Calculations on Al_Si substitutional impurity at the NiSi(212)∥Si(001) interface (at a coverage of 0.56 × 10¹⁴ atoms cm⁻²) with DFT-r2SCAN (remark: a nearly equal site gives another shift; an idealized interface; this method failed its lab check) yield a change in electron barrier height upon doping of 0.02 eV.